DFT results

## HfTaMoC3 [C2/m]
PET-MAD-S 1.6 (machine-learned potential) results
unit cell volume: 268.5 Å³
number of atoms in the cell: 24
volume per atom: 11.19 Å³

## CdZn3Se3Te [R3m]
DFT-r2SCAN results
unit cell volume (hexagonal axes): 615.1 Å³
number of formula units Z: 3

## Cd2OS [Cm]
DFT-r2SCAN results
unit cell volume (Z = 4): 321.6 Å³
volume per atom: 20.10 Å³

## ScAgGa4 [Immm]
DFT-r2SCAN results
unit cell volume (Z = 2): 209.6 Å³
volume per atom: 17.47 Å³

## TaMoRuRh5 intermetallic [Amm2]
DFT-PBEsol results
unit cell volume: 223.9 Å³
number of formula units Z: 2
volume per atom: 14.00 Å³

## Ru4CuAl5 intermetallic [P-6m2]
DFT-PBEsol results
unit cell volume (10 atoms): 137.1 Å³

## ZrInSbO6 [P-1]
r²SCAN+rVV10 results
unit cell volume (18 atoms): 213.3 Å³

## half-Heusler SnPtMn
DFT-r2SCAN results
unit cell volume: 239.0 Å³
number of atoms in the cell: 12
volume per atom: 19.92 Å³